Formula; Space group; Method; Result
monoclinic NaFe₂Mo₂O₈(OH)·H₂O; No. 8; r2SCAN+U; "cell volume 415.8 Å³; number of formula units Z 2"
MnCoIr2; P63/mmc; r2SCAN; "unit cell volume 107.9 Å³; number of atoms in the cell 8"